DFT results

Calculations on CeGd₃S₄ (cerium gadolinium sulfide) (C2/m) with DFT (r2SCAN) yield an E above hull of 2 meV/atom, an energy of cohesion of 5.77 eV atom⁻¹, a DOS at the Fermi level of 0.52 per eV per atom, a bare electronic specific heat coefficient γ of 9.76 mJ/(mol K²) and a ρ of 6.84 g/cm³.
Calculations on BaGa₃Sn intermetallic (I4mm) with DFT (r2SCAN) yield an E above hull of 18 meV/atom, an energy of cohesion of 3.23 eV atom⁻¹, a DOS at the Fermi level of 0.23 per eV per atom, a bare electronic specific heat coefficient γ of 2.70 mJ/(mol K²), a ρ of 6.19 g/cm³ and a ΔEf with SOC of -0.469 eV atom⁻¹.
Calculations on Pt₁₃Ag₃ intermetallic (Amm2) with DFT (r2SCAN) yield an E above hull of 42 meV/atom, an energy of cohesion of 5.14 eV atom⁻¹, a DOS at the Fermi level of 1.26 per eV per atom, a bare electronic specific heat coefficient γ of 47.7 mJ/(mol K²), a ρ of 19.07 g/cm³ and a ΔEf with SOC of 0.017 eV atom⁻¹.
With DFT (r2SCAN), we obtain for V₇Sn intermetallic (I4/mmm) an E above hull of 10 meV/atom, an energy of cohesion of 4.56 eV atom⁻¹, a DOS at the Fermi level of 0.94 per eV per atom, a bare electronic specific heat coefficient γ of 17.68 mJ/(mol K²), a ρ of 6.82 g/cm³ and a ΔEf with SOC of -0.064 eV atom⁻¹.
With DFT (r2SCAN), we obtain for Sc₃Ni₄Zn intermetallic (R3̄m) an E above hull of 82 meV/atom, an energy of cohesion of 4.43 eV atom⁻¹, a DOS at the Fermi level of 0.66 per eV per atom, a bare electronic specific heat coefficient γ of 12.48 mJ/(mol K²) and a ρ of 6.23 g/cm³.
With DFT (r2SCAN), we obtain for Y6PdAs2Se3 (C2/m) an E above hull of 39 meV/atom, an energy of cohesion of 5.29 eV atom⁻¹, a DOS at the Fermi level of 0.49 per eV per atom, a bare electronic specific heat coefficient γ of 13.9 mJ/(mol K²) and a ρ of 5.83 g/cm³.
With PBEsol+DMFT, we obtain for Ni₂Te (nickel telluride) (Cmcm) a coefficient of the T-linear term in the electronic heat capacity of 10.443 mJ/(mol K²).
Calculations on Sc₂MoAl₂Ga intermetallic (C2/m) with PBEsol+DMFT yield a coefficient of the T-linear term in the electronic heat capacity of 12.798 mJ/(mol K²).
Calculations on Ba₅Sr₄ intermetallic (I4/mmm) with DFT (r2SCAN) yield an E above hull of 2 meV/atom, an energy of cohesion of 1.94 eV atom⁻¹, a DOS at the Fermi level of 0.75 per eV per atom, a bare electronic specific heat coefficient γ of 16.02 mJ/(mol K²) and a ρ of 3.07 g/cm³.
With DFT (r2SCAN), we obtain for La₂MnCuAs₂O₂ (P4̄m2) a heat capacity at constant volume (50 K) of 56.0 J/(mol K), a heat capacity at constant volume (100 K) of 115.2 J/(mol K), a heat capacity at constant volume (200 K) of 164.8 J/(mol K), a heat capacity at constant volume (298 K) of 181.6 J/(mol K), a heat capacity at constant volume (600 K) of 194.4 J/(mol K) and a heat capacity at constant volume (1000 K) of 197.6 J/(mol K).
Calculations on a (101̄0)-oriented surface of Hf₃Pd₂In₃ intermetallic (P6̄2m) (6.4 Å thin film) with PBEsol+DMFT yield a coefficient of the T-linear term in the electronic heat capacity of 13.312 mJ/(mol K²).
Calculations on Li₂InSn intermetallic (Pmmn) with DFT (r2SCAN) yield an E above hull of 9 meV/atom, an energy of cohesion of 2.56 eV atom⁻¹, a DOS at the Fermi level of 0.22 per eV per atom, a bare electronic specific heat coefficient γ of 2.04 mJ/(mol K²), a ρ of 5.15 g/cm³ and a ΔEf with SOC of -0.358 eV atom⁻¹.
With DFT (r2SCAN), we obtain for Hf₂TiC₃ (hafnium titanium carbide) (P3̄m1) an E above hull of 40 meV/atom, an energy of cohesion of 7.72 eV atom⁻¹, a DOS at the Fermi level of 0.13 per eV per atom, a bare electronic specific heat coefficient γ of 1.80 mJ/(mol K²), a ρ of 10.4 g/cm³ and a ΔEf with SOC of -1.011 eV atom⁻¹.
Calculations on CoSb₃ (cobalt triantimonide) (Im3̄) with DFT (r2SCAN) yield a vibrational contribution to the entropy at 50 K of 13.6 J/(mol K), a vibrational contribution to the entropy at 100 K of 46.4 J/(mol K), a vibrational contribution to the entropy at 200 K of 100.4 J/(mol K), a vibrational contribution to the entropy at 298 K of 137.2 J/(mol K), a vibrational contribution to the entropy at 600 K of 204.8 J/(mol K) and a vibrational contribution to the entropy at 1000 K of 255.2 J/(mol K). When it is measured, the standard entropy is 38.7 cal/(mol K) (298 K).
Calculations on Ru₃Ni₅ intermetallic (Cmmm) with PBEsol+DMFT yield a coefficient of the T-linear term in the electronic heat capacity of 46.432 mJ/(mol K²).
With r²SCAN+rVV10, we obtain for Pa₂InSb₃ (protactinium indium antimonide) (P4̄m2) an E above hull of 0.0 meV/atom, an energy of cohesion of 4.69 eV atom⁻¹, a DOS at the Fermi level of 0.50 per eV per atom, a bare electronic specific heat coefficient γ of 7.08 mJ/(mol K²), a ρ of 9.73 g/cm³ and a ΔEf with SOC of -0.597 eV atom⁻¹.
With PBEsol+DMFT, we obtain for Ti5B3Si2 (C2/m) a coefficient of the T-linear term in the electronic heat capacity of 11.29 mJ/(mol K²).
With DFT (r2SCAN), we obtain for BaVN₂ (barium vanadium nitride) (Cmce) a vibrational contribution to the entropy at 50 K of 10.0 J/(mol K), a vibrational contribution to the entropy at 100 K of 30.4 J/(mol K), a vibrational contribution to the entropy at 200 K of 66.0 J/(mol K), a vibrational contribution to the entropy at 298 K of 94.4 J/(mol K), a vibrational contribution to the entropy at 600 K of 154.4 J/(mol K) and a vibrational contribution to the entropy at 1000 K of 203.2 J/(mol K).
With DFT (r2SCAN), we obtain for Co₂NiAl₉ intermetallic (Immm) an E above hull of 16 meV/atom, an energy of cohesion of 4.24 eV atom⁻¹, a DOS at the Fermi level of 0.29 per eV per atom, a bare electronic specific heat coefficient γ of 8.2 mJ/(mol K²) and a ρ of 4.07 g/cm³.
With PBEsol+DMFT, we obtain for Co₂HfSi₂ (cobalt hafnium silicide) (I4/mmm) (remark: doubtful: differences from other cells or methods may come from unequal k-meshes, smearings or other settings) a coefficient of the T-linear term in the electronic heat capacity of 7.490 mJ/(mol K²).
Calculations on Zn₃BeO₄ (zinc beryllium oxide) (I4̄2m) with r²SCAN, harmonic, at constant volume yield a CV(298 K) from r2SCAN harmonic phonons of 145.6 J/(mol K).
With PBEsol+DMFT, we obtain for B11 TiAu (P4/nmm) (under biaxial strain of -2% in the (001) plane) a coefficient of the T-linear term in the electronic heat capacity of 2.882 mJ/(mol K²).
Calculations on BaScSb (barium scandium antimonide) (I4/mmm) with r²SCAN+rVV10 yield an E above hull of 52 meV/atom, an energy of cohesion of 4.07 eV atom⁻¹, a DOS at the Fermi level of 0.64 per eV per atom, a bare electronic specific heat coefficient γ of 4.53 mJ/(mol K²), a ρ of 5.16 g/cm³ and a ΔEf with SOC of -0.988 eV atom⁻¹.
With DFT (r2SCAN), we obtain for Sr2PdAu4Ga3 (P-4m2) an E above hull of 82 meV/atom, an energy of cohesion of 3.60 eV atom⁻¹, a DOS at the Fermi level of 0.39 per eV per atom, a bare electronic specific heat coefficient γ of 9.1 mJ/(mol K²), a ρ of 9.93 g/cm³ and a ΔEf with SOC of -0.620 eV atom⁻¹.
With r²SCAN+rVV10, we obtain for amorphous Sn79W13Ga8 oxide (remark: a learned potential made the glass) a S_vib at T = 300 K of 2.39 k_B per atom and a ZPE of 70.3 meV/atom.
Calculations on WNi₄ intermetallic (R3̄m) (in the WPd₄ lattice) with PBEsol+DMFT yield a coefficient of the T-linear term in the electronic heat capacity of 60.00 mJ/(mol K²).
Calculations on Sr₂MgPt₄Sn₃ intermetallic (P4̄m2) with DFT (r2SCAN) yield an E above hull of 26 meV/atom, an energy of cohesion of 4.65 eV atom⁻¹, a DOS at the Fermi level of 0.51 per eV per atom, a bare electronic specific heat coefficient γ of 11.9 mJ/(mol K²), a ρ of 9.71 g/cm³ and a ΔEf with SOC of -0.835 eV atom⁻¹.
With DFT (r2SCAN), we obtain for BaCu12Si6 (R-3m) an E above hull of 81 meV/atom, an energy of cohesion of 4.14 eV atom⁻¹, a DOS at the Fermi level of 0.28 per eV per atom, a bare electronic specific heat coefficient γ of 12.7 mJ/(mol K²) and a ρ of 6.34 g/cm³.
Calculations on Ti9Nb4Al11 (Cmmm) with DFT (r2SCAN) yield an E above hull of 59 meV/atom, an energy of cohesion of 4.84 eV atom⁻¹, a DOS at the Fermi level of 0.52 per eV per atom, a bare electronic specific heat coefficient γ of 29.5 mJ/(mol K²) and a ρ of 4.62 g/cm³.
Calculations on KSn(SO₄)F (P1̄) with DFT (r2SCAN) yield a heat capacity at constant volume (50 K) of 48.8 J/(mol K), a heat capacity at constant volume (100 K) of 88.8 J/(mol K), a heat capacity at constant volume (200 K) of 126.4 J/(mol K), a heat capacity at constant volume (298 K) of 148.0 J/(mol K), a heat capacity at constant volume (600 K) of 179.2 J/(mol K) and a heat capacity at constant volume (1000 K) of 191.2 J/(mol K).
With DFT (r2SCAN), we obtain for WMnFeGa intermetallic (F4̄3m) an E above hull of 156 meV/atom, an energy of cohesion of 4.65 eV atom⁻¹, a DOS at the Fermi level of 0.27 per eV per atom, a bare electronic specific heat coefficient γ of 2.56 mJ/(mol K²), a ρ of 11.4 g/cm³ and a ΔEf with SOC of 0.037 eV atom⁻¹.
With DFT (r2SCAN), we obtain for Ca3Zn (Pnma) an E above hull of 5 meV/atom, a DOS at the Fermi level of 0.93 per eV per atom, a bare electronic specific heat coefficient γ of 8.80 mJ/(mol K²) and a ρ of 2.24 g/cm³. In experiments on Ca3Zn (Re3B type, Cmcm), the density is 2.2 g/cm³ (X-ray density, X-ray diffraction).